With SCAN+rVV10, we obtain for TiPdSi in P-62m a cell volume (9 atoms) of 130.4 Å³.
With EAM (force field), we obtain for Ni3AgAl4 in R3m a unit cell volume (hexagonal axes, Z = 3) of 355.7 Å³.
Calculations on Rb2Li2HfTe4 in C2/m with r2SCAN meta-GGA yield a unit cell volume (18 atoms) of 569.7 Å³.
Calculations on V8Mn5Al3 in R3m with r2SCAN meta-GGA yield a conventional cell volume (hexagonal axes, Z = 3) of 661.9 Å³.
With r2SCAN+rVV10, we obtain for GaAs a conventional cell volume of 179.9 Å³ and a number of atoms in the cell of 8.
With DFT (PBEsol), we obtain for In₃BN₂P₂ in P-4m2 a conventional cell volume of 132.4 Å³ and a number of formula units Z of 1.
With r2SCAN meta-GGA, we obtain for LaNiGeN in P4/nmm a unit-cell volume (Z = 2) of 128.2 Å³.
With MS2, we obtain for Na₃Cl₂Br in P-6m2 a unit cell volume (6 atoms) of 141.6 Å³ and a volume per atom of 23.60 Å³.
Calculations on KZn2I5 in C2 with DFT (PBEsol) yield a volume of the unit cell (Z = 2) of 629.8 Å³.
With GFN1-xTB (tight binding), we obtain for Ge₅Sn in I-4m2 a volume of the unit cell of 306.1 Å³ and a number of atoms in the cell of 12.
With PET-MAD-S 1.6+D3(BJ) (machine-learned potential), we obtain for 3R-WS2 in R3m a cell volume V (hexagonal axes) of 160.7 Å³ and a number of formula units Z of 3.
With vdW-DF3-opt1, we obtain for Zr₄Se₃S in I4mm a unit cell volume of 309.5 Å³ and a number of atoms in the cell of 16.
With DFT (PBEsol), we obtain for Cs₂InSb in P2₁/m a unit cell volume of 376.7 Å³ and a number of atoms in the cell of 8.
With HSE06 hybrid DFT, we obtain for CuFeCoGe2 in Pmma a unit-cell volume (10 atoms) of 124.5 Å³.
Calculations on CaSe in P63/mmc with r2SCAN meta-GGA yield a volume of the unit cell of 105.9 Å³, a number of atoms in the cell of 4 and a volume per atom of 26.47 Å³.
Calculations on U2Ta6N9 in C2/m with r2SCAN meta-GGA yield a unit cell volume of 401.5 Å³ and a number of formula units Z of 2.